{"formula": "B2 F7 Rb1", "sg": "C2, #5", "xc": "HSE06, on the structure from r2SCAN+rVV10, of the electrons alone, at long wavelengths", "n (HSE06)": 1.306, "birefringence Δn calculated with HSE06": 0.014}
{"formula": "sulvanite Cu3VS4", "sg": "P-43m, #215", "xc": "HSE06, on the structure from r2SCAN+rVV10, of the electrons alone, at long wavelengths", "n (HSE06)": 2.474, "birefringence Δn calculated with HSE06": 0.000}
{"formula": "Na2Be3Al2F14", "sg": "P21", "xc": "HSE06, on the structure from r2SCAN+rVV10, of the electrons alone, at long wavelengths", "n (HSE06)": 1.302, "birefringence Δn calculated with HSE06": 0.011}